At the r²SCAN level, Ba2Lu2O5 in Ima2 shows a total moment μ<sub>tot</sub> of 0.00 μB per formula unit.
According to r2SCAN+rVV10, Cd<sub>3</sub>Cs<sub>2</sub>S<sub>4</sub> in P4<sub>2</sub>/mcm, no. 132 has a total moment μ<sub>tot</sub> of 0.00 μB per formula unit.
At the r2SCANh level, VLiO<sub>3</sub> in R3c, no. 161 shows a total moment μ<sub>tot</sub> of 0.00 μB per formula unit.
According to r²SCAN, GaCu<sub>3</sub>Li<sub>2</sub> in R-3m, no. 166 has a total moment μ<sub>tot</sub> of 0.00 μB per formula unit.
According to r²SCAN, BaZnBe2O4 in P-62c has a total moment μ<sub>tot</sub> of 0.00 μB per formula unit.
At the r²SCAN level, CuPd<sub>6</sub>Zr in P4/mmm, no. 123 shows a total moment μ<sub>tot</sub> of 0.00 μB per formula unit.
At the r2SCAN-L level, PuOsB4 in Cmmm (remark: not the ground state) shows a total moment μ<sub>tot</sub> of 4.57 μB per formula unit.
According to r2SCAN+D4, NbSeI<sub>3</sub> in P2/c, no. 13 has a total moment μ<sub>tot</sub> of 0.00 μB per formula unit.